Computed values

AlB2-type ZrB2 (P6/mmm) | r2SCAN | shear modulus: 238 GPa | Young's modulus: 538 GPa; vs expt.: shear modulus = 221 GPa, Young's modulus = 503 GPa (297 K)
CaAuZn2Al4 (P4/mmm) | r2SCAN | shear modulus: 40 GPa | Young's modulus: 104 GPa
GdScSb (P4/nmm) | r2SCAN+rVV10 | shear modulus: 38 GPa | Young's modulus: 98 GPa
MgTi3C (Pm-3m) | r2SCAN | shear modulus: 106 GPa | Young's modulus: 254 GPa